First-principles data

r2SCAN+U run on VTiInF6 (space group C2/c) finished: Neel temperature = 5.1 K, mean field temperature = 14 K, Curie Weiss temperature = 0.057 K
r2SCAN+U run on PuMgTlCl6 (space group P-31c) finished: mean Bader charge (Tl) = 0.81 e, mean Bader charge (Mg) = 1.74 e, mean Bader charge (Pu) = 2.07 e, mean Bader charge (Cl) = -0.77 e